r²SCAN gives InPd2Sr (No. 166) a bulk modulus of 54 GPa.

r²SCAN gives Co3Ru (No. 194) a log moment slope with log volume of 1.77 and a hydrostatic bulk modulus of 194 GPa.

r2SCAN with spin–orbit coupling predicts that MoS2Se4W2 (No. 156) has a valence spin splitting of 26 meV and a conduction spin splitting of 3 meV.

HSE06 with spin–orbit coupling gives holes in the valence band of FSb3Sr5 (No. 140) a Seebeck coefficient at 900 K (doping 1e+18 per cm³) of 516 μV/K, a Seebeck coefficient at 900 K (doping 1e+19 per cm³) of 349 μV/K, a Seebeck coefficient at 900 K (doping 1e+20 per cm³) of 177 μV/K and a Seebeck coefficient at 900 K (doping 1e+21 per cm³) of 62 μV/K.